{"compound": "Bi5 Sb7(010)", "space_group": "Cm, monoclinic", "system": "film thickness 19.9 Å", "method": "PBEsol", "conduction band minimum below the vacuum level [eV]": 4.06}